Calculated properties

1. CsInO2 [I-42d, #122]: HSE volume of the unit cell 339.4 Å³, number of formula units Z 4
2. Ga3P2As [P-4m2, #115]: GGA-PBE volume of the unit cell 266.5 Å³, number of formula units Z 2
3. AuAgSn4 [C2/m, #12]: PET-OMat-S (machine-learned potential) volume of the unit cell 303.4 Å³, number of formula units Z 2
4. BaRu(SO4)2 [C2/m, #12]: HSEsol volume of the unit cell (Z = 2) 326.6 Å³
5. YTi2Rh2 [I4/mmm, #139]: GGA-PBEsol volume of the unit cell (Z = 2) 166.5 Å³
6. Sr2Bi [I4/mmm, #139]: GGA-PBEsol volume of the unit cell 454.6 Å³, number of formula units Z 4
7. rhombohedral bismuth(III) selenide: PBE+D3(BJ) volume of the unit cell (hexagonal axes) 422.9 Å³, number of atoms in the cell 15, volume per atom 28.19 Å³
8. TaW4 [I4/m, #87]: GGA-PBEsol volume of the unit cell (Z = 2) 160.0 Å³
9. GdCuO2 [R-3m]: MACE-MPA-0 (machine-learned potential) volume of the unit cell (hexagonal axes, 12 atoms) 196.4 Å³, volume per atom 16.36 Å³
10. Sc8NiSn2 [C2/m, #12]: r²SCAN volume of the unit cell (22 atoms) 487.5 Å³
11. Zn2MnNbO6 [P1]: HSE volume of the unit cell (Z = 1) 107.2 Å³
12. Au13Cu2 [P-1, #2]: MACE-MPA-0 (machine-learned potential) volume of the unit cell (15 atoms) 260.9 Å³
13. Ca4Si2Se7S [Pm, #6]: PET-OMat-S (machine-learned potential) volume of the unit cell 366.1 Å³, number of atoms in the cell 14
14. NbMo3C4 [Fmm2, #42]: r²SCAN volume of the unit cell 340.4 Å³, number of formula units Z 4
15. ScMnSe3 [Pnma, #62]: GGA-PBEsol volume of the unit cell 396.2 Å³, number of formula units Z 4, volume per atom 19.81 Å³
16. cubic dicalcium silicide: r2SCAN+rVV10 volume of the unit cell 363.7 Å³, number of atoms in the cell 12, volume per atom 30.31 Å³
17. ordered Ga1.5Al0.5O3 [R3, #146]: GGA-PBE volume of the unit cell (hexagonal axes) 292.4 Å³, number of atoms in the cell 30
18. wolframite-type gallium tantalate [P2/c, #13]: HSE volume of the unit cell 127.5 Å³, number of formula units Z 2
19. iron [I4/mmm, #139]: EAM (force field) (remark: doubtful) volume of the unit cell 23.89 Å³, number of atoms in the cell 2, volume per atom 11.94 Å³
20. NpWO6 [P-1, #2]: r²SCAN volume of the unit cell (Z = 2) 243.2 Å³, volume per atom 15.20 Å³
21. Sr3Ta2Si2N8 [Pca21, #29]: r²SCAN volume of the unit cell 941.4 Å³, number of atoms in the cell 60, volume per atom 15.69 Å³
22. RbFe2S3 [Cmcm, #63]: GGA-PBE volume of the unit cell 579.6 Å³, number of atoms in the cell 24, volume per atom 24.15 Å³
23. Cd3Hg2S4Te [R3m, #160]: HSE volume of the unit cell (hexagonal axes, 30 atoms) 823.1 Å³
24. Sc4Cu3Au [Im-3m, #229]: AM05 volume of the unit cell (16 atoms) 273.0 Å³
25. fcc argon [Fm-3m, #225]: HSE06+D3 volume of the unit cell (4 atoms) 177.4 Å³
26. Cu4Bi [I4/m]: GGA-PBEsol volume of the unit cell 145.9 Å³, number of atoms in the cell 10, volume per atom 14.59 Å³
27. Mg5Zn2O7 [I4/mmm, #139]: SevenNet-l3i5 (machine-learned potential) volume of the unit cell 274.9 Å³, number of formula units Z 2
28. Ti2TaMoSi4 [Pmm2, #25]: MS2 volume of the unit cell 118.7 Å³, number of formula units Z 1
29. Ga3Al2As4Sb [R3m, #160]: r2SCAN+D3(BJ) volume of the unit cell (hexagonal axes) 711.5 Å³, number of formula units Z 3, volume per atom 23.72 Å³
30. WMo2 [P-1, #2]: MACE-MPA-0 (machine-learned potential) volume of the unit cell 94.78 Å³, number of atoms in the cell 6
31. Zr2SnPtS8 [C2/m]: PBE+D3(BJ) volume of the unit cell 506.6 Å³, number of formula units Z 2
32. ordered Sc0.5Al0.5N [P4/mmm, #123]: r²SCAN volume of the unit cell (4 atoms) 40.04 Å³, volume per atom 10.01 Å³